According to r2SCAN+rVV10, C2/m MgV2O6(001) on C2/c BiVO4(110) has a work of separation of 0.736 J/m2, a shortest interatomic distance across the interface of 1.98 Å and an interface dipole of 1.13 eV.
At the r2SCAN+rVV10 level, a film of rhombohedral AgInO2(01-12) on tetragonal SnO2(100), coincidence cell 3 shows a work of separation of 1.16 J/m2, a shortest interatomic distance across the interface of 2.08 Å and an interface dipole of -1.13 eV.
According to r2SCAN+rVV10, a film of tetragonal Sn(110) on trigonal PdTe2(0001) has a work of separation of 0.82 J/m2, a shortest interatomic distance across the interface of 2.90 Å and a work function of Sn minus that of PdTe2 of -0.35 eV.
At the r2SCAN+rVV10 level, Al(111) on Y2SiO5(001) (X2 oxyorthosilicate structure) (remark: this method failed its lab check) shows a work of separation of 1.04 J/m2, a work of adhesion W_ad (at most 2γ_metal) of 1.04 J/m2 and a contact angle of 90 deg.
According to r2SCAN+rVV10, a film of tetragonal SrS2(112) on hexagonal MoSe2(0001) has a work of separation of 0.429 J/m2, a shortest interatomic distance across the interface of 2.94 Å and an interface dipole of -0.361 eV.
At the r2SCAN+rVV10 level, a film of W(100) (Pm-3n) on cubic Al(100) shows a work of separation of 4.48 J/m2, a shortest interatomic distance across the interface of 2.46 Å and a work function of W minus that of Al of 0.0818 eV.
At the r2SCAN+rVV10 level, In(101) on C-ended WC(0001) (tungsten carbide structure) shows a work of separation of 2.89 J/m2, a work of adhesion W_ad (at most 2γ_metal) of 1.03 J/m2, a contact angle of 0 deg and a separation between the metal and substrate slabs of 1.68 Å.
According to r2SCAN+rVV10, Pb(111) bonded to Ga-terminated Ti2GaC(0001) (211 MAX type) has a work of separation of 1.29 J/m2, a work of adhesion W_ad (at most 2γ_metal) of 0.931 J/m2, a contact angle of 0 deg and a separation between the metal and substrate slabs of 2.59 Å.
At the r2SCAN+rVV10 level, a film of monoclinic NdS2(100) on tetragonal ZrO2(001) shows a work of separation of 1.07 J/m2, a shortest interatomic distance across the interface of 2.25 Å and an interface dipole of -0.0668 eV.
At the r2SCAN+rVV10 level, a film of tetragonal Ti3Ge(100) on hexagonal Nb3Se4(10-10) shows a work of separation of 2.35 J/m2, a shortest interatomic distance across the interface of 2.41 Å and a work function of Ti3Ge minus that of Nb3Se4 of 0.28 eV.
According to r2SCAN+rVV10, a film of cubic CaF2(111) on tetragonal CaZnF4(112) has a work of separation of 1.14 J/m2, a shortest interatomic distance across the interface of 2.01 Å and an interface dipole of -0.809 eV.
According to r2SCAN+rVV10, a film of cubic SrF2(110) on rhombohedral CuCrO2(01-12) has a work of separation of 0.706 J/m2, a shortest interatomic distance across the interface of 2.07 Å and an interface dipole of -1.30 eV.
According to r2SCAN+rVV10, a film of hexagonal Be(0001) on trigonal Ge2Sb2Te5(0001) (remark: this method failed a lab check: work of separation) has a work of separation of 0.40 J/m2.
According to r2SCAN+rVV10, a film of rhombohedral Bi4Te3(10-14) on cubic PbSe(111) has a work of separation of 0.401 J/m2, a shortest interatomic distance across the interface of 3.30 Å and an interface dipole of 0.452 eV.
At the r2SCAN+rVV10 level, a film of cubic Al(111) on tetragonal Pd4S(110) shows a work of separation of 4.32 J/m2, a shortest interatomic distance across the interface of 2.45 Å and a work function of Al minus that of Pd4S of -0.664 eV.
According to r2SCAN+rVV10, a film of cubic Th(110) on trigonal Ta2N(10-10) has a work of separation of 3.58 J/m2, a shortest interatomic distance across the interface of 2.52 Å and a work function of Th minus that of Ta2N of -1.10 eV.